Formula, Space group, System, Theory, Result, experimental value
Pb2ScBiO6, "R-3, #148", +0.75% uniaxial strain along [0001], r2SCAN, effective mass of electrons 0.55 m0, -
InBr2Cl, "C2, #5", -, r2SCAN+rVV10, shear modulus 9.0 GPa; Young's modulus 22.7 GPa; Poisson ratio (ν) 0.27; mass per unit volume 4.37 g cm⁻³; modulus of hydrostatic compression 15.3 GPa; universal anisotropy index A^U 1.4, -
bilayer ThNBr, -, -, r2SCAN+rVV10, reversible work of separation per unit interface area 0.396 J/m2; in-plane interlayer spring constant per unit area (k∥) 50.8 GPa/nm; z_min(upper-layer nuclei) − z_max(lower-layer nuclei) 2.145 Å, -
Ba4Pt3Ge, "Pmm2, #25", -, r2SCAN, heat of formation -0.80 eV per atom, -
Pd3S2(10-14) surface, "R32, #155", -, RPBE, surface energy σ 0.32 J/m2, -
ZrSnS4, "C2/m, #12", -, r2SCAN+rVV10 shifted to the HSE06 gap, calculated absorption onset energy minus bandgap 0.89 eV; lowest photon energy with direct absorption coefficient α_dir ≥ 10 μm⁻¹ 2.27 eV; coefficient of direct absorption for 589 nm light 6.7 per μm; theoretical maximum power conversion efficiency of a 0.5 μm thick solar cell from direct absorption 11.9 %, -
Sc2TeO6, P321, at 600 K, r2SCAN, lattice thermal conductivity along the a axis 3.7 W m-1 K-1; κ_lat (b axis) 3.7 W m-1 K-1; κ_lat (c axis) 4.1 W m-1 K-1, -
Y8Pd2Pt, "C2/m, #12", -, r2SCAN, PDOS(EF) of yttrium 4d orbitals per eV per atom of Y 0.92; PDOS(EF) of palladium 4d orbitals per eV per atom of Pd 0.16; PDOS(EF) of platinum 5d orbitals per eV per atom of Pt 0.22, -
Ga2O3, "P6_3/mmc, #194", -, r2SCAN, E_above_hull 82 meV/atom; E_coh 4.85 eV per atom; mass per unit volume 6.11 g cm⁻³, "Ga2O3 (C2/m): cohesive energy 4.94 eV per atom (heats of formation); Ga2O3 (α, R-3c): density 6.4 g/cm³"
triclinic RuP4, -, -, r2SCAN shifted to the HSE06 gap, calculated absorption onset energy minus bandgap 0.35 eV; lowest photon energy with direct absorption coefficient α_dir ≥ 10 μm⁻¹ 2.53 eV; coefficient of direct absorption for 589 nm light 0.00 per μm; theoretical maximum power conversion efficiency of a 0.5 μm thick solar cell from direct absorption 15.0 %, -
La3BiO7, "Cmcm, #63", hole transport, HSE06+SOC, thermopower at 300 K for a doping level of 1e+18 cm⁻³ 634 uV/K; thermopower at 300 K for a doping level of 1e+19 cm⁻³ 436 uV/K; thermopower at 300 K for a doping level of 1e+20 cm⁻³ 244 uV/K; thermopower at 300 K for a doping level of 1e+21 cm⁻³ 92 uV/K, -
AlIn2Te2S2, "Cm, #8", -, r2SCAN, atomic volume 25.5 Å³ per atom, -